Computed values

Compound  Space group  System  Functional  Result
orthorhombic In₂NiY  Cmcm  point defect V_Y⁰, Y-rich conditions  r²SCAN  formation energy before geometry optimization 3.16 eV; change in total magnetic moment 0.0 Bohr magnetons
Ca5Ge2N6  C2/m  neutral N vacancy, site 4i at 0.35 0 0.08, N-rich  r²SCAN  formation energy before geometry optimization 2.68 eV; change in total magnetic moment 1 Bohr magnetons
tetragonal HfNi₂Si₂  I4/mmm  point defect V_Hf⁰, Hf-rich conditions  r²SCAN  formation energy before geometry optimization 4.09 eV; change in total magnetic moment 0.0 Bohr magnetons
monoclinic BiIn₃S₆  P2₁/m  point defect V_In⁰, 2e (0.88, 0.25, 0.03), In-rich environment  r2SCAN+rVV10  formation energy before geometry optimization 5.83 eV; change in total magnetic moment 1 Bohr magnetons
beta-Cu₂O₇V₂  -  point defect v_V⁰, V-rich conditions  r²SCAN  formation energy before geometry optimization 15.49 eV; change in total magnetic moment 1 Bohr magnetons
monoclinic LaS₂  -  point defect V_S⁰, 4e (0.5, 0.65, 0.4), S-rich environment  r²SCAN  formation energy before geometry optimization 1.37 eV; change in total magnetic moment 0.0 Bohr magnetons
orthorhombic GaSr₂Te₅Y  Cmc2₁  point defect V_Sr⁰, Wyckoff position 4a at (0, 0.12, 0), Sr-rich limit  r2SCAN+rVV10  formation energy before geometry optimization 6.11 eV
Mg2Al4Si5O18  Cccm  neutral O vacancy, site 8l at 0.08 0.66 0, O-rich  r²SCAN  formation energy before geometry optimization 6.84 eV; change in total magnetic moment 0.0 Bohr magnetons
L12 Ag₃In  -  point defect V_In⁰, In-rich conditions  r²SCAN  formation energy before geometry optimization 0.94 eV; change in total magnetic moment 0.0 Bohr magnetons